First-principles data

[r²SCAN] crystalline Mo₃WN₄/HfO₂, interfacial oxygen 2 nm⁻² (remark: a learned potential made the glass): work function of the metal surface exposed by separating the interface = 4.898 eV, ideal work of separation with unrelaxed surfaces = 3.215 J/m²
[MACE-MPA-0 (machine-learned potential)] Fe5Ni6Ga (C2/m): bulk elastic modulus = 176 GPa
[r²SCAN] LiMoO₂(PO₄) (P2₁/c): E above hull = 0.0 meV atom⁻¹, cohesive energy E_c = 5.37 eV atom⁻¹, ρ = 3.40 g/cm³
[HSE] ZrPb2 (Cmcm) (remark: without LO-TO splitting): highest-frequency Γ mode without LO–TO splitting = 158 cm^-1
[r²SCAN with HSE06 band edges] BaTiO3 (Amm2), O vacancy, site 4e at 0.5 0.24 0.27, in the growth that favours it most (remark: further charges may be stable; By its imaginary polar vibration the perfect crystal would distort at 0 K, and these numbers are for the undistorted form): E_f(q = +2, E_F = E_VBM) = -6.38 eV, E_f(q = +1, E_F = E_VBM) = -2.84 eV
[r²SCAN+rVV10] CuZnTe2 (I-42d): average Bader volume of Cu = 16.4 Å^3, average Bader volume of Zn = 16.8 Å^3, average Bader volume of Te = 35.8 Å^3
[r²SCAN+rVV10] TlMgPuBr₆ (P3̄1c): m_e* (∥ ab) = 32 m_0
[r²SCAN] VFe₃Ga (Cmcm): bulk elastic modulus = 148 GPa
[r²SCAN] LiPtBi2 (P-3m1): formation energy = -0.4 eV atom⁻¹
[r²SCAN] Ni₃RhAs₈ (P2/m): bare plasma frequency ω_pl = 3.37 eV, Fermi-surface rms average of v_F = 5.44 ×10⁵ m/s, ρ_0λ product = 24.6 ×10⁻¹⁶ Ω m², minimum plasma frequency = 2.52 eV, maximum plasma frequency = 4.26 eV, product of bulk resistivity and mean free path (ρ_0λ) along the optimal axis = 15.4 ×10⁻¹⁶ Ω m²
[r²SCAN] fcc Ca (Fm-3m), (100) surface, ending in Ca over Ca: isotropic surface stress f (tensile positive) = 0.3 N/m
[r²SCAN] MgNiIn₂ (Cmcm): imaginary part of the interband dielectric function at 3 eV = 15, imaginary part of the interband dielectric function at 5 eV = 5.0
[r²SCAN] Mg₅AuIn (P4/mmm): orbital-resolved DOS at E_F for Au 5d (eV⁻¹ per Au atom) = 0.025, orbital-resolved DOS at E_F for In 5s (eV⁻¹ per In atom) = 0.046, orbital-resolved DOS at E_F for In 5p (eV⁻¹ per In atom) = 0.65
[HSE] Sr₂SnTe₃Se (Ama2): lowest zone-center optical phonon frequency (negative if imaginary) = 32.11 cm^-1
[r²SCAN+U] CoTi(PO4)2 (P1): formation energy = -2.5 eV atom⁻¹
[HSE06 + SOC] Sr2Sc2(B2O5)(BO3)2 (P-1), electrons (remark: The electrons are so heavy that they may hop rather than move in bands, which the calculation assumes): maximum S²σ/τ at 300 K = 7.2 ×10¹⁰ W/(m K² s), maximum S²σ/τ at 600 K = 8.5 ×10¹⁰ W/(m K² s), maximum S²σ/τ at 900 K = 10 ×10¹⁰ W/(m K² s)
[r²SCAN+rVV10 shifted to the HSE06 gap] ZrSn₂Se₄ (Pbam): n_a(589 nm) = 3.93, refractive index along the b axis at 589 nm = 3.85, c-axis refractive index at 589 nm = 5.08
[HSE] WMoPt₄ (P4/mmm), uniaxial [001] strain of +1.6%: lowest zone-center optical phonon frequency (negative if imaginary) = 44.25 cm^-1
[r²SCAN] TlMnSeF2 (P4/mmm): light transmittance τ_v of a 10 nm layer = 52 %, width of the energy range where the principal components of Re ε differ in sign = 1.38 eV, average interband ε₂ between 800 and 2500 nm = 0.58
[r²SCAN] Mg₂InTaN₄ (I4̄2m): static dielectric constant κ = 10
[r²SCAN+rVV10 with HSE06 band edges] Sc₂Se₃(001) (Fddd) on Cu₂S(100) (P4₃2₁2): valence band lineup (film measured from the substrate) = -0.221 eV, conduction band lineup (film measured from the substrate) = -0.289 eV
[PBEsol + SOC] YPt₅Al₂ (I4/mmm): resistivity at 300 K with current parallel to a = 14 uOhm cm, resistivity ρ_c at T = 300 K = 11 uOhm cm
[GGA-PBEsol] FrK₄Br₅ (Immm), +3.6% strain along the [010] axis, no transverse cell relaxation (remark: without LO-TO splitting): highest-frequency Γ mode without LO–TO splitting = 138 cm^-1
[SOGGA] Sc₅Sb₄Se (I4/m): average volume per atom = 23 Å3/atom
[r²SCAN+rVV10] Sr₂LaYS₄ (P2/m): elastic stiffness constant C44 = 62.2 GPa, elastic stiffness constant C55 = 61.3 GPa, elastic stiffness constant C66 = 46.8 GPa, elastic stiffness constant C15 = -23.1 GPa, elastic stiffness constant C25 = 23.8 GPa, elastic stiffness constant C35 = 0.3 GPa
[r²SCAN with HSE06 band edges] Mg₃TeO₆ (magnesium orthotellurate) (R3̄), Vac_Te, Wyckoff position 3b at (0, 0, 0.5), most favourable chemical potential limit for the defect: E_f(q = +4, E_F = E_VBM) = 4.15 eV, E_f(q = +3, E_F = E_VBM) = 4.20 eV, E_f(q = +2, E_F = E_VBM) = 5.57 eV, E_f(q = +1, E_F = E_VBM) = 7.71 eV, E_f(q = -1, E_F = E_VBM) = 12.27 eV, E_f(q = -3, E_F = E_VBM) = 18.12 eV
[r²SCAN] Hg8S6TeSe (Pm): ρ = 7.550 g/cm³, mean nearest-neighbour distance = 2.588 Å, a-axis length = 6.985 Å, b-axis length = 8.529 Å, c = 7.397 Å, cell angle beta (conventional cell) = 90.08 °
[r²SCAN+U] CoWO₃F₂ (Cmcm), absolute temperature 300 K: median mean free path of heat carriers = 5.5 nm, median group velocity of heat-carrying phonons = 2.6 km/s, median phonon lifetime (heat-carrying modes) = 2.1 ps
[r²SCAN] Ba₃TeO₆ (barium orthotellurate) (P2₁/c): electron polaron coupling constant α = 2.92, electron-polaron binding energy E_b = 146 meV, polaron mass for electrons = 1.2 m_0, mean energy of the longitudinal polar phonons = 48 meV
[r²SCAN] Mn₃Ge₂ (R3̄m): magnetization M = 0.0 Bohr magnetons per atom
[HSE] Li₂CeYTe₄ (P2/m): calculated lowest direct bandgap = 1.61 eV
[r²SCAN] Hf₂FeIr (P4/mmm): CIELAB lightness L* = 74, CIELAB red-green coordinate a* = 3, CIELAB b* = 1, chroma (C*_ab) = 3